Computed values

With the study of adsorption in HSE06+D4 (starting from r2SCAN+rVV10's structures), we obtain for the (010) face of Ag<sub>2</sub>HgGeTeS<sub>3</sub> in Cm a HSE06-D4 adsorption energy of CO of -0.45 eV.

With the study of adsorption in HSE06+D4 (starting from r2SCAN+rVV10's structures), we obtain for the (10-14) surface of La2PbTe in R-3m (slab: large) a HSE06-D4 adsorption energy of CO of -0.83 eV.